{"compound": "ordered Sn₀.₄Ge₀.₃Si₀.₃", "space_group": "R3m, #160", "method": "GFN1-xTB (tight binding)", "unit cell volume (hexagonal axes) [Å³]": 806.6, "number of atoms in the cell": 30, "volume per atom [Å³]": 26.89}
{"compound": "MgAl₂Si₂", "space_group": "P3̄m1, #164", "method": "DFT-LDA", "unit cell volume [Å³]": 91.90, "number of formula units Z": 1, "volume per atom [Å³]": 18.38}
{"compound": "Ga2Te3", "space_group": "I41md", "method": "DFT (PBEsol)", "cell volume V (Z = 4) [Å³]": 689.4}
{"compound": "AuCu₃Sn₄", "space_group": "P2/m, #10", "method": "vdW-DF-cx", "unit-cell volume [Å³]": 160.2, "number of formula units Z": 1, "volume per atom [Å³]": 20.02}
{"compound": "Mg₃ZnSe₂Te₂", "space_group": "R3m, #160", "method": "LDA+U", "conventional cell volume (hexagonal axes, 24 atoms) [Å³]": 658.0}
{"compound": "NiHfTe₄", "space_group": "P6₃/mmc, #194", "method": "r2SCAN+rVV10", "volume of the conventional unit cell (Z = 2) [Å³]": 327.1}
{"compound": "Nd₅Co₂In₄", "space_group": "Pbam, #55", "method": "DFT (PBE)", "cell volume (Z = 2) [Å³]": 561.4}
{"compound": "AlTlSb₂", "space_group": "I4̄2d, #122", "method": "DFT (PBEsol)", "cell volume V (Z = 4) [Å³]": 521.7}
{"compound": "Hg3Zn2Te5", "space_group": "Imm2", "method": "DFT (PBEsol)", "unit cell volume [Å³]": 633.3, "number of formula units Z": 2}
{"compound": "Zr₂N₂O", "space_group": "I4/mmm, #139", "method": "r2SCAN meta-GGA", "unit-cell volume [Å³]": 178.0, "number of formula units Z": 2, "volume per atom [Å³]": 17.80}
{"compound": "CrPd₂Cu", "space_group": "Fmmm, #69", "method": "r2SCAN meta-GGA", "volume of the unit cell [Å³]": 224.4, "number of atoms in the cell": 16}
{"compound": "2H-silicon carbide", "space_group": "P6₃mc, #186", "method": "MACE-MPA-0 (machine-learned potential)", "cell volume (4 atoms) [Å³]": 42.48}
{"compound": "lead telluride (PbTe)", "space_group": "P6₃/mmc, #194", "method": "r2SCAN meta-GGA", "unit cell volume (Z = 2) [Å³]": 141.7}
{"compound": "Hg2SiSe4", "space_group": "I-42m", "method": "HSE06 hybrid DFT", "unit cell volume [Å³]": 397.0, "number of atoms in the cell": 14}
{"compound": "Li2Cd2NP", "space_group": "R3m", "method": "MACE-MPA-0 (machine-learned potential)", "unit-cell volume (hexagonal axes) [Å³]": 288.6, "number of atoms in the cell": 18, "volume per atom [Å³]": 16.03}
{"compound": "Hf₃Rh₃Ni₂B", "space_group": "P6̄2m, #189", "method": "HSE06 hybrid DFT", "cell volume V (9 atoms) [Å³]": 126.7, "volume per atom [Å³]": 14.07}
{"compound": "YCoSi", "space_group": "P4/nmm, #129", "method": "DFT (PBEsol)", "unit cell volume (6 atoms) [Å³]": 101.1}
{"compound": "Sc₅Au₃", "space_group": "P4/mmm, #123", "method": "r2SCAN meta-GGA", "unit cell volume [Å³]": 168.4, "number of atoms in the cell": 8}
{"compound": "Mg₃Be₃Se₄Te₂", "space_group": "P3m1, #156", "method": "PET-MAD-S 1.6 (machine-learned potential)", "cell volume V [Å³]": 284.2, "number of formula units Z": 1}
{"compound": "CuAs₄S₃Cl", "space_group": "Pbcm, #57", "method": "r2SCAN+rVV10", "unit cell volume (36 atoms) [Å³]": 862.2}
{"compound": "Ga₅As₂Sb₃", "space_group": "Imm2, #44", "method": "DFT (PBEsol)", "unit cell volume [Å³]": 521.6, "number of formula units Z": 2, "volume per atom [Å³]": 26.08}
{"compound": "Bi₂CoTe₅", "space_group": "C2, #5", "method": "r2SCAN+rVV10", "unit cell volume (96 atoms) [Å³]": 2993}
{"compound": "AuCo₂NiSn₄", "space_group": "P2/m, #10", "method": "DFT (PBEsol)", "volume of the conventional unit cell (Z = 1) [Å³]": 142.6, "volume per atom [Å³]": 17.82}
{"compound": "MgTi₂S₄", "space_group": "P3m1, #156", "method": "vdW-DF-cx", "unit-cell volume [Å³]": 122.1, "number of atoms in the cell": 7}
{"compound": "Cr4In", "space_group": "I4/m", "method": "vdW-DF3-opt1", "volume of the conventional unit cell (10 atoms) [Å³]": 128.7}
{"compound": "SrCaTiO4", "space_group": "P4/nmm", "method": "r2SCAN meta-GGA", "unit cell volume [Å³]": 181.7, "number of atoms in the cell": 14, "volume per atom [Å³]": 12.98}
{"compound": "TiSn₅O₁₂", "space_group": "Cmmm, #65", "method": "r2SCAN meta-GGA", "volume of the conventional unit cell [Å³]": 425.2, "number of formula units Z": 2}
{"compound": "Nb₂RhAl₃", "space_group": "P6₃/mmc, #194", "method": "MS-B86bl", "unit-cell volume [Å³]": 185.7, "number of formula units Z": 2}
{"compound": "PtZnSn₂", "space_group": "P3̄m1, #164", "method": "DFT (PBE)", "volume of the unit cell [Å³]": 87.48, "number of formula units Z": 1}
{"compound": "K3CdB5O10", "space_group": "P21/c", "method": "revPBE+D3", "unit-cell volume [Å³]": 1072, "number of atoms in the cell": 76}
{"compound": "KAcPb₂Se₄", "space_group": "I4/mmm, #139", "method": "optB86b-vdW", "cell volume (Z = 2) [Å³]": 491.4, "volume per atom [Å³]": 30.71}
{"compound": "SnP₂S₆", "space_group": "R3, #146", "method": "r2SCAN+rVV10", "cell volume V (hexagonal axes, 27 atoms) [Å³]": 610.7, "volume per atom [Å³]": 22.62}